First-principles data

1. Ni56Ta28P16 metallic glass: r²SCAN (remark: a learned potential made the glass) S_vib(300 K) 3.79 k_B per atom, zero-point energy 36.2 meV per atom
2. CaRh4In3 [P4/mmm]: r²SCAN E_above_hull 0.0 meV per atom, crystal binding energy relative to isolated atoms 4.43 eV atom⁻¹, density of states at the Fermi level 0.17 per eV per atom, band value of the electronic specific heat coefficient 3.20 mJ/(mol K²), calculated density 9.72 g/cc
3. amorphous Ge42As17Sb10Te31: r2SCAN+rVV10 (remark: a learned potential made the glass) S_vib(300 K) 5.09 k_B per atom, zero-point energy 24.1 meV per atom
4. beta-Ca2SiO4 [P2_1/c]: r2SCAN, quasi-harmonic to first order, at constant pressure, with the electrons' part, if any heat capacity at constant pressure at 300 K (r2SCAN) 129.5 J/(mol K); vs experiment: heat capacity = 128.7 J/(mol K) (β, 298.16 K)